First-principles data

| crystal | symmetry | theory | result |
|---|---|---|---|
| NiC6N2H4Br2 | Pmc21 | r2SCAN+rVV10 | electron mass within layers 2.9 m_e; electron density of states mass 2.3 m_e; effective density of conduction states at 300 K 9e+19 per cm³; distance to the next conduction band of its spin 0.00 eV; distance to the conduction bottom of the other spin 0.07 eV; hole mass 1.2 m_e |
| KCaAsO4·8H2O | Amm2 | r2SCAN+rVV10 | electron mass within layers 0.55 m_e; electron density of states mass 0.55 m_e; effective density of conduction states at 300 K 1e+19 per cm³; distance to the next conduction band 2.58 eV; hole mass 9.9 m_e; hole mass within layers 7.3 m_e |
| indium selenide chloride (InSeCl) | P21/c | r2SCAN+rVV10 | electron mass within layers 0.59 m_e; electron density of states mass 1.2 m_e; effective density of conduction states at 300 K 3.2e+19 per cm³; distance to the next conduction band 0.00 eV; hole mass 2.9 m_e; hole mass within layers 6.2 m_e |
| Ca1 P1 S4 | P-1 | r2SCAN+rVV10 | electron mass within layers 1.7 m_e; electron density of states mass 3.3 m_e; effective density of conduction states at 300 K 1.5e+20 per cm³; distance to the next conduction band 0.36 eV; hole mass 3.6 m_e; hole mass within layers 3.9 m_e |